| Compound | Space group | System | Method | Remark | Result |
|---|---|---|---|---|---|
| HfMo$_2$ | P6$_3$/mmc | - | r²SCAN | - | Hf 5d PDOS at E$_F$ (states/eV/Hf atom) 0.46; Mo 4d PDOS at E$_F$ (states/eV/Mo atom) 0.48 |
| V$_2$CoIr | P4/mmm | - | r²SCAN | - | plasma frequency 5.49 eV; rms Fermi velocity ⟨v_F²⟩^(1/2) 3.79 ×10⁵ m/s; λ × ρ$_0$ 6.74 ×10⁻¹⁶ Ω m²; minimum unscreened plasma frequency 4.14 eV; maximum plasma frequency 6.05 eV; ρλ along the most favorable axis 5.37 ×10⁻¹⁶ Ω m² |
| InGa$_3$N$_4$ | P3m1 | at 600 K | r²SCAN | - | phonon frequency below which 50% of the heat is carried for a grain size of 100 nm 147 cm^-1; phonon frequency below which 90% of the heat is carried for a grain size of 100 nm 227 cm^-1 |
| YFe$_6$Sn$_6$ | P6/mmm | 119Sn nuclear gamma resonance (NGR) spectrum | r²SCAN | - | mean IS (vs. CaSnO$_3$ or SnO$_2$) 1.78 mm/s |
| Mg4In3Sn2 | P-1 | - | r²SCAN | - | modulus of elasticity in shear 14.3 GPa; E 39.0 GPa; Poisson's ratio ν 0.36; ρ 5.32 g cm⁻³; incompressibility K 47.0 GPa; Ranganathan–Ostoja-Starzewski anisotropy index 0.36 |
| AuInGeSe$_2$S$_2$ | C2 | -1.6% uniaxial strain along [100] | HSE06 | - | calculated E$_g$^dir 1.729 eV; hole effective mass (harmonic mean over directions) 0.346 m₀; E(ε) − E(0) 1.616 meV/atom; applied uniaxial stress (σ > 0 for tension) -1.242 GPa |
| TiV$_2$O$_4$ | Fd$\bar{3}$m | - | r²SCAN+U | - | magnetic moment per atom 0.00 μB per atom |
| alpha-NaFeO2-type KBiS$_2$ | - | V$_{Bi}$ defect | r²SCAN+rVV10 with HSE06 band edges | further charges may be stable | transition level (+/3-) above E$_v$ 1.05 eV; transition level (+/3-) below E$_c$ 1.09 eV |
| Ba$_2$Pt$_5$Ag$_5$ | Pmmm | - | r²SCAN | - | electronic DOS at the Fermi energy 0.30 per eV per atom |
| HfTa$_2$VC$_3$ | R3m | -1% biaxial strain in the (0001) plane | r²SCAN | - | electronic DOS in a window of about ±0.2 eV centered on the Fermi energy 0.683 states/eV per atom; E(ε) − E(0) 3.562 meV/atom; average in-plane normal stress (+ tensile, − compressive) -4.870 GPa |
| cubic Cs$_2$PbCl$_6$(111)/trigonal CaMg$_2$N$_2$(0001) heterojunction | - | - | r²SCAN+rVV10 with HSE06 band edges | - | VBM of Cs$_2$PbCl$_6$ relative to CaMg$_2$N$_2$ -1.97 eV; CBM of Cs$_2$PbCl$_6$ relative to CaMg$_2$N$_2$ -2.86 eV |
| Zn$_2$GaBiO$_6$ | R3 | - | r²SCAN | without LO-TO splitting | highest Γ-point phonon frequency 636 cm^-1 |